Computed values

r2SCAN+SOC gives hole carriers in NaCdAs (Pnma, #62) (remark: The undoped crystal's own electrons and holes change the coefficient by 10 μV/K or more up to 10¹⁹ per cm³ at 300 K, up to 10¹⁹ at 600 K and up to 10²⁰ at 900 K, and the second set's often at heavier doping and lower temperature too. Those values, of which some even have their sign reversed, hang on the gap, and on giving electrons and holes the same relaxation time. r2SCAN can close a real gap. HSE06 gives these bands a gap of 0.14 eV) a Seebeck coefficient at 600 K (doping 1e+19 per cm³) of 91 μV/K, a Seebeck coefficient at 600 K (doping 1e+20 per cm³) of 205 μV/K and a Seebeck coefficient at 600 K (doping 1e+21 per cm³) of 83 μV/K.
HSE06 predicts that hole carriers in RbSmO₂ (R-3m, #166) has a Seebeck coefficient at 600 K (doping 1e+18 per cm³) of 872 μV/K, a Seebeck coefficient at 600 K (doping 1e+19 per cm³) of 674 μV/K, a Seebeck coefficient at 600 K (doping 1e+20 per cm³) of 476 μV/K and a Seebeck coefficient at 600 K (doping 1e+21 per cm³) of 280 μV/K.
r2SCAN+SOC predicts that conduction-band electrons in Ba₃Si₄ (P4₂/mnm, #136) (remark: The undoped crystal's own electrons and holes change the coefficient by 10 μV/K or more up to 10¹⁹ per cm³ at 300 K, up to 10²⁰ at 600 K and up to 10²⁰ at 900 K, and the second set's often at heavier doping and lower temperature too. Those values hang on the gap, and on giving electrons and holes the same relaxation time. r2SCAN usually makes a gap too narrow. HSE06 gives these bands a gap of 0.33 eV) has a Seebeck coefficient at 600 K (doping 1e+18 per cm³) of -96 μV/K, a Seebeck coefficient at 600 K (doping 1e+19 per cm³) of -109 μV/K, a Seebeck coefficient at 600 K (doping 1e+20 per cm³) of -153 μV/K and a Seebeck coefficient at 600 K (doping 1e+21 per cm³) of -83 μV/K.
HSE06+SOC gives hole carriers in SrCuSbTe₃ (P2₁/m, #11) a Seebeck coefficient at 600 K (doping 1e+18 per cm³) of 639 μV/K, a Seebeck coefficient at 600 K (doping 1e+19 per cm³) of 442 μV/K, a Seebeck coefficient at 600 K (doping 1e+20 per cm³) of 242 μV/K and a Seebeck coefficient at 600 K (doping 1e+21 per cm³) of 44 μV/K.
HSE06+SOC gives conduction-band electrons in strontium lithium nitridoaluminate (P-1, #2) a Seebeck coefficient at 600 K (doping 1e+18 per cm³) of -519 μV/K, a Seebeck coefficient at 600 K (doping 1e+19 per cm³) of -324 μV/K, a Seebeck coefficient at 600 K (doping 1e+20 per cm³) of -164 μV/K and a Seebeck coefficient at 600 K (doping 1e+21 per cm³) of -81 μV/K.
HSE06+SOC predicts that hole carriers in zinc hexafluorozirconate (Fm-3m, #225) has a Seebeck coefficient at 600 K (doping 1e+18 per cm³) of 821 μV/K, a Seebeck coefficient at 600 K (doping 1e+19 per cm³) of 623 μV/K, a Seebeck coefficient at 600 K (doping 1e+20 per cm³) of 424 μV/K and a Seebeck coefficient at 600 K (doping 1e+21 per cm³) of 225 μV/K.
r2SCAN+SOC gives conduction-band electrons in BaMg₅Si₃ (Cmcm, #63) (remark: The undoped crystal's own electrons and holes change the coefficient by 10 μV/K or more up to 10¹⁹ per cm³ at 300 K, up to 10²⁰ at 600 K and up to 10²⁰ at 900 K, and the second set's often at heavier doping and lower temperature too. Those values, of which some even have their sign reversed, hang on the overlap, and on giving electrons and holes the same relaxation time. r2SCAN can close a real gap. HSE06 gives these bands a gap of 0.07 eV) a Seebeck coefficient at 600 K (doping 1e+18 per cm³) of -4 μV/K, a Seebeck coefficient at 600 K (doping 1e+19 per cm³) of -18 μV/K, a Seebeck coefficient at 600 K (doping 1e+20 per cm³) of -109 μV/K and a Seebeck coefficient at 600 K (doping 1e+21 per cm³) of -55 μV/K.
r2SCAN+SOC gives conduction-band electrons in Sr₂Sc₂(B₂O₅)(BO₃)₂ (P-1, #2) (remark: The electrons are so heavy that they may hop rather than move in bands, which the calculation assumes) a Seebeck coefficient at 600 K (doping 1e+18 per cm³) of -791 μV/K, a Seebeck coefficient at 600 K (doping 1e+19 per cm³) of -593 μV/K, a Seebeck coefficient at 600 K (doping 1e+20 per cm³) of -394 μV/K and a Seebeck coefficient at 600 K (doping 1e+21 per cm³) of -195 μV/K.
r2SCAN+SOC predicts that conduction-band electrons in tin monosulfide (P-1, #2) (remark: The undoped crystal's own electrons and holes change the coefficient by 10 μV/K or more up to 10¹⁸ per cm³ at 900 K, and the second set's often at heavier doping and lower temperature too. Those values hang on the gap, and on giving electrons and holes the same relaxation time. r2SCAN usually makes a gap too narrow. HSE06 gives these bands a gap of 0.99 eV) has a Seebeck coefficient at 600 K (doping 1e+18 per cm³) of -457 μV/K, a Seebeck coefficient at 600 K (doping 1e+19 per cm³) of -264 μV/K and a Seebeck coefficient at 600 K (doping 1e+20 per cm³) of -105 μV/K.
r2SCAN+SOC predicts that electrons in TmAgTe2 (P-421m) (remark: The undoped crystal's own electrons and holes change the coefficient by 10 μV/K or more up to 10¹⁸ per cm³ at 900 K, and the second set's often at heavier doping and lower temperature too. Those values hang on the gap, and on giving electrons and holes the same relaxation time. r2SCAN usually makes a gap too narrow. In the DFT code and without spin-orbit coupling, HSE06 gives these bands a gap of 1.40 eV) has a Seebeck coefficient at 600 K (doping 1e+18 per cm³) of -607 μV/K, a Seebeck coefficient at 600 K (doping 1e+19 per cm³) of -410 μV/K, a Seebeck coefficient at 600 K (doping 1e+20 per cm³) of -224 μV/K and a Seebeck coefficient at 600 K (doping 1e+21 per cm³) of -91 μV/K.
r2SCAN+SOC predicts that conduction-band electrons in BaY₂MgO₅ (Immm, #71) has a Seebeck coefficient at 600 K (doping 1e+18 per cm³) of -554 μV/K, a Seebeck coefficient at 600 K (doping 1e+19 per cm³) of -357 μV/K, a Seebeck coefficient at 600 K (doping 1e+20 per cm³) of -173 μV/K and a Seebeck coefficient at 600 K (doping 1e+21 per cm³) of -58 μV/K.
HSE06+SOC gives hole carriers in Ba₂S₃ (I4₁md, #109) a Seebeck coefficient at 600 K (doping 1e+18 per cm³) of 692 μV/K, a Seebeck coefficient at 600 K (doping 1e+19 per cm³) of 494 μV/K, a Seebeck coefficient at 600 K (doping 1e+20 per cm³) of 296 μV/K and a Seebeck coefficient at 600 K (doping 1e+21 per cm³) of 102 μV/K.
HSE06+SOC predicts that conduction-band electrons in glaserite-type K₁.₅Na₀.₅SeO₄ (P-3m1, #164) has a Seebeck coefficient at 600 K (doping 1e+18 per cm³) of -502 μV/K, a Seebeck coefficient at 600 K (doping 1e+19 per cm³) of -306 μV/K and a Seebeck coefficient at 600 K (doping 1e+20 per cm³) of -130 μV/K.
r2SCAN+SOC gives hole carriers in Na₃AgS₂ (Ibam, #72) a Seebeck coefficient at 600 K (doping 1e+18 per cm³) of 741 μV/K, a Seebeck coefficient at 600 K (doping 1e+19 per cm³) of 543 μV/K, a Seebeck coefficient at 600 K (doping 1e+20 per cm³) of 346 μV/K and a Seebeck coefficient at 600 K (doping 1e+21 per cm³) of 162 μV/K.
HSE06+SOC predicts that electrons in Ag2HgGeSe2S2 (Fmm2) has a Seebeck coefficient at 600 K (doping 1e+18 per cm³) of -314 μV/K, a Seebeck coefficient at 600 K (doping 1e+19 per cm³) of -141 μV/K and a Seebeck coefficient at 600 K (doping 1e+20 per cm³) of -48 μV/K.
HSE06+SOC predicts that hole carriers in silver aluminium sulfide (P3m1, #156) has a Seebeck coefficient at 600 K (doping 1e+18 per cm³) of 735 μV/K, a Seebeck coefficient at 600 K (doping 1e+19 per cm³) of 537 μV/K, a Seebeck coefficient at 600 K (doping 1e+20 per cm³) of 341 μV/K and a Seebeck coefficient at 600 K (doping 1e+21 per cm³) of 162 μV/K.